Ge4La2RhRu3 (space group P-4m2)
functional: r2SCAN meta-GGA
unscreened Drude plasma frequency ħω_p: 3.64 eV
minimum unscreened plasma energy over polarizations: 2.97 eV
lowest plasmon energy: 14.41 eV
solar energy absorption of an opaque layer: 50 %
luminous transmittance T_lum for a 10 nm thin film: 27 %
spectral width of the indefinite-permittivity range: 0.00 eV

CuGe2Sc (space group Cmcm)
functional: r2SCAN meta-GGA
unscreened Drude plasma frequency ħω_p: 4.31 eV
minimum unscreened plasma energy over polarizations: 2.85 eV
lowest plasmon energy: 15.91 eV
plasmonic quality factor −ε1/ε2 at 633 nm: 0.14
solar energy absorption of an opaque layer: 37 %
luminous transmittance T_lum for a 10 nm thin film: 20 %

AuCaLaNi (space group Amm2)
functional: r2SCAN meta-GGA
unscreened Drude plasma frequency ħω_p: 3.80 eV
minimum unscreened plasma energy over polarizations: 2.99 eV
lowest plasmon energy: 8.98 eV
plasmonic quality factor −ε1/ε2 at 633 nm: 0.28
solar energy absorption of an opaque layer: 40 %
luminous transmittance T_lum for a 10 nm thin film: 30 %

Pd2PrSi2 (space group I4/mmm)
functional: r2SCAN meta-GGA
unscreened Drude plasma frequency ħω_p: 5.52 eV
minimum unscreened plasma energy over polarizations: 4.78 eV
lowest plasmon energy: 14.45 eV
plasmonic quality factor −ε1/ε2 at 633 nm: 0.46
solar energy absorption of an opaque layer: 40 %
luminous transmittance T_lum for a 10 nm thin film: 46 %

Au2Er2In (space group P4/mbm)
functional: r2SCAN meta-GGA
unscreened Drude plasma frequency ħω_p: 4.17 eV
minimum unscreened plasma energy over polarizations: 3.14 eV
plasmonic quality factor −ε1/ε2 at 633 nm: 0.61
solar energy absorption of an opaque layer: 37 %
luminous transmittance T_lum for a 10 nm thin film: 37 %
absorptive part ε2 of the interband dielectric function averaged from 800 to 2500 nm: 40

Hf6CoPt2 (space group Amm2)
functional: r2SCAN meta-GGA
unscreened Drude plasma frequency ħω_p: 2.54 eV
minimum unscreened plasma energy over polarizations: 1.55 eV
lowest plasmon energy: 15.30 eV
plasmonic quality factor −ε1/ε2 at 633 nm: 0.08
solar energy absorption of an opaque layer: 41 %
luminous transmittance T_lum for a 10 nm thin film: 25 %

La2PdSn4 (space group Amm2)
functional: r2SCAN meta-GGA
unscreened Drude plasma frequency ħω_p: 3.61 eV
minimum unscreened plasma energy over polarizations: 2.52 eV
lowest plasmon energy: 12.59 eV
plasmonic quality factor −ε1/ε2 at 633 nm: 0.05
solar energy absorption of an opaque layer: 47 %
luminous transmittance T_lum for a 10 nm thin film: 27 %

CuSnSr (space group P-6m2)
functional: r2SCAN meta-GGA
unscreened Drude plasma frequency ħω_p: 4.65 eV
minimum unscreened plasma energy over polarizations: 4.20 eV
lowest plasmon energy: 2.03 eV
transparency window width above the plasmon energy: 0.00 eV
plasmonic quality factor −ε1/ε2 at 633 nm: 0.35
solar energy absorption of an opaque layer: 43 %

Au5Li (space group Cmmm)
functional: r2SCAN meta-GGA
unscreened Drude plasma frequency ħω_p: 7.02 eV
minimum unscreened plasma energy over polarizations: 6.83 eV
plasmonic quality factor −ε1/ε2 at 633 nm: 1.9
solar energy absorption of an opaque layer: 25 %
luminous transmittance T_lum for a 10 nm thin film: 46 %
spectral width of the indefinite-permittivity range: 0.00 eV

Nb2RhIr9 (space group P4/mmm)
functional: r2SCAN meta-GGA
unscreened Drude plasma frequency ħω_p: 4.95 eV
minimum unscreened plasma energy over polarizations: 3.70 eV
plasmonic quality factor −ε1/ε2 at 633 nm: 0.01
solar energy absorption of an opaque layer: 31 %
luminous transmittance T_lum for a 10 nm thin film: 9 %
spectral width of the indefinite-permittivity range: 0.00 eV

AgAl2AuLa (space group I-4m2)
functional: r2SCAN meta-GGA
unscreened Drude plasma frequency ħω_p: 5.29 eV
minimum unscreened plasma energy over polarizations: 5.07 eV
lowest plasmon energy: 11.87 eV
plasmonic quality factor −ε1/ε2 at 633 nm: 0.26
solar energy absorption of an opaque layer: 37 %
luminous transmittance T_lum for a 10 nm thin film: 34 %

Mo2Si5Ti4 (space group Ibam)
functional: r2SCAN meta-GGA
unscreened Drude plasma frequency ħω_p: 2.45 eV
minimum unscreened plasma energy over polarizations: 1.18 eV
lowest plasmon energy: 19.75 eV
solar energy absorption of an opaque layer: 47 %
luminous transmittance T_lum for a 10 nm thin film: 22 %
spectral width of the indefinite-permittivity range: 0.00 eV